First-principles data

C6H2Cl2N2O (P212121) by r2SCAN+rVV10 => computed energy band gap 2.17 eV
NaLaP2O7 (Pnma) by HSE06 => computed energy band gap 7.14 eV
Na2BaSnS4 (I-42m) by HSE06 => computed energy band gap 3.65 eV; vs expt.: Na2BaSnS4 (tetragonal, I-42d): band gap = 3.27 eV (single crystal)
Na4PmTm3Te8 (R-3m) by HSE06 (remark: 4f levels left out) => computed energy band gap 1.78 eV
cadmium beryllium selenide (Cd₃Be₂Se₅) (Imm2) by HSE06 => computed energy band gap 2.23 eV
cesium iron iodide (CsFeI₃) (P6₃/mmc), collinear AFM, moments changing sign from one (0001) plane to the next by HSE06 => computed energy band gap 3.30 eV
C₁₄H₁₄BrN (P-1) by HSE06 => computed energy band gap 4.39 eV
C13H10ClFO3S2 (P-1) by HSE06 => computed energy band gap 3.37 eV
CuAl₀.₃₇₅In₀.₆₂₅S₂ (I-42d), random substitutional alloy by HSE06 => computed energy band gap 1.75 eV
NaLaO2 (I41/amd) by HSE06 => computed energy band gap 4.55 eV
intermetallic Zr₂Ag₃ (P4/nmm), (100)-plane biaxial strain: +2% by PBEsol => computed energy band gap 0.00 eV
SbSe₂S₃F (P1) by HISS => computed energy band gap 1.50 eV
ScCuSe2 (C2/m) by vdW-DF => computed energy band gap 0.95 eV
copper aluminate spinel by MVS => computed energy band gap 0.00 eV
intermetallic TaIr (Pnma), constrained to the TaCo lattice by PBEsol => computed energy band gap 0.00 eV
BeZn2CdS4 (P-42m), on the lattice of BeZn2CdSe4 by PBEsol => computed energy band gap 1.59 eV
intermetallic Cr₃W₆Mo₂ (C2/m) by HSE06 => computed energy band gap 0.00 eV
barium aluminum phosphide (BaAl₂P₂) (P2₁/m) by HSE06 => computed energy band gap 0.57 eV
manganese chromium niobium telluride (MnCrNbTe₄) (Cm) by HSE06 => computed energy band gap 0.11 eV
NaLi3FeH6 (R-3m) by r2SCAN => computed energy band gap 1.98 eV
antifluorite lithium sulfide (Fm-3m) by r2SCAN => computed energy band gap 3.87 eV
Ba₃Cu₆SiGe₂ (C2/c) by HSE06 => computed energy band gap 0.00 eV
EuOsGeSi (P2₁/m) by HSE06 => computed energy band gap 0.00 eV
cesium silver iodide (Cs₃Ag₂I) (P4/mmm), +3% [100] uniaxial strain, lateral dimensions fixed by HSE06 => computed energy band gap 0.44 eV
cesium silver arsenide (Cs₂AgAs) (Cmcm), (001)-plane biaxial strain: +1.5% by HISS+SOC => computed energy band gap 1.81 eV
intermetallic RuAu₇ (Fm-3m), constrained to the RuIr₇ lattice by WC => computed energy band gap 0.00 eV
C₂H₆O₆S₂Zn (Cc) by HSE06 => computed energy band gap 5.46 eV
AuAsSe (Pca2₁) by HSE06 => computed energy band gap 0.80 eV
Al₃BC (P6₃/mmc) by HSE06 => computed energy band gap 0.00 eV
yttrium scandium oxide (YScO₄) (Cm), 3 GPa by LDA => computed energy band gap 3.58 eV
strontium calcium ruthenium phosphide (Sr₃CaRu₄P₄) (I4mm) by HSE06 => computed energy band gap 0.00 eV
NaGa3N3H (Cmc21) by HSE06 => computed energy band gap 3.58 eV